First-principles data

| crystal | space group | system | functional | remark | result |
|---|---|---|---|---|---|
| SrNi<sub>2</sub>Ge | P6<sub>3</sub>/mmc | - | PBEsol+DMFT | - | highest long-lived on-site d-electron moment in the paramagnetic (PM) phase 0.064 μ_B; largest instantaneous d-shell magnetic moment 0.943 μ_B |
| Ni2PtF8 | C2/m | (001) surface, 4.2 Å film | PBEsol+DMFT | not the ground state | highest long-lived on-site d-electron moment in the paramagnetic (PM) phase 1.930 μ_B; largest instantaneous d-shell magnetic moment 1.949 μ_B |
| Fe<sub>3</sub>Ge | Pm-3m | - | PBEsol+DMFT | - | highest long-lived on-site d-electron moment in the paramagnetic (PM) phase 1.510 μ_B; largest instantaneous d-shell magnetic moment 2.179 μ_B; quasiparticle mass enhancement 1/Z 3.914 |
| MoAu | Pmmn | in the TaAu lattice | PBEsol+DMFT | - | highest long-lived on-site d-electron moment in the paramagnetic (PM) phase 0.183 μ_B; largest instantaneous d-shell magnetic moment 1.810 μ_B; quasiparticle mass enhancement 1/Z 1.158 |
| VFeCoSi | F-43m | - | PBEsol+DMFT | - | highest long-lived on-site d-electron moment in the paramagnetic (PM) phase 0.699 μ_B; largest instantaneous d-shell magnetic moment 1.792 μ_B |
| NiAgF<sub>4</sub> | Cmmm | - | PBEsol+DMFT | - | highest long-lived on-site d-electron moment in the paramagnetic (PM) phase 1.854 μ_B; largest instantaneous d-shell magnetic moment 1.896 μ_B |
| MnFeSn4 | I422 | Cr substituting for Mn, 1 in 4 | PBEsol+DMFT | - | highest long-lived on-site d-electron moment in the paramagnetic (PM) phase 2.825 μ_B; largest instantaneous d-shell magnetic moment 3.266 μ_B |
| Sn<sub>2</sub>CrTe<sub>2</sub>F<sub>2</sub> | P-4m2 | (001) plane strained biaxially by +4.5%, remaining dimensions unchanged | PBEsol+DMFT | not the ground state | highest long-lived on-site d-electron moment in the paramagnetic (PM) phase 4.454 μ_B; largest instantaneous d-shell magnetic moment 4.529 μ_B |
| Sc3IrRh2Ga3 | P-62m | - | PBEsol+DMFT | - | highest long-lived on-site d-electron moment in the paramagnetic (PM) phase 0.026 μ_B; largest instantaneous d-shell magnetic moment 1.177 μ_B; quasiparticle mass enhancement 1/Z 1.017 |
| AuNiCo<sub>6</sub>In<sub>4</sub> | P3m1 | - | PBEsol+DMFT | - | highest long-lived on-site d-electron moment in the paramagnetic (PM) phase 1.806 μ_B; largest instantaneous d-shell magnetic moment 1.959 μ_B |
| VW | Pm-3m | - | PBEsol+DMFT | - | highest long-lived on-site d-electron moment in the paramagnetic (PM) phase 0.108 μ_B; largest instantaneous d-shell magnetic moment 1.780 μ_B; quasiparticle mass enhancement 1/Z 1.113 |
| NbMn<sub>2</sub>S<sub>6</sub> | C2/m | free-standing 2D crystal, 1-layer-thick film | PBEsol+DMFT | - | highest long-lived on-site d-electron moment in the paramagnetic (PM) phase 2.730 μ_B; largest instantaneous d-shell magnetic moment 3.047 μ_B |
| CsMnFeO<sub>6</sub> | P-31m | - | PBEsol+DMFT | not the ground state | highest long-lived on-site d-electron moment in the paramagnetic (PM) phase 2.073 μ_B; largest instantaneous d-shell magnetic moment 2.600 μ_B |
| B2 rhodium aluminide | - | - | PBEsol+DMFT | - | highest long-lived on-site d-electron moment in the paramagnetic (PM) phase 0.044 μ_B; largest instantaneous d-shell magnetic moment 1.119 μ_B |
| V3W3Sb2 | R32 | - | PBEsol+DMFT | - | highest long-lived on-site d-electron moment in the paramagnetic (PM) phase 0.198 μ_B; largest instantaneous d-shell magnetic moment 1.861 μ_B; quasiparticle mass enhancement 1/Z 1.185 |
| CrCo<sub>4</sub>Ga<sub>3</sub> | P4/mmm | 4 GPa | PBEsol+DMFT | - | highest long-lived on-site d-electron moment in the paramagnetic (PM) phase 1.759 μ_B; largest instantaneous d-shell magnetic moment 2.567 μ_B |